Compound, Symmetry, measured, Method, Result
C16 Zr2Ni, -, "bulk modulus = 119 GPa (CuAl2 type (C16), extrapolated to 0 K)", r2SCAN, bulk modulus 123 GPa
phi-AgIn2, I4/mcm, -, r2SCAN, superconducting critical temperature Tc at μ* = 0.10 3.6 K; superconducting critical temperature Tc at μ* = 0.16 2.1 K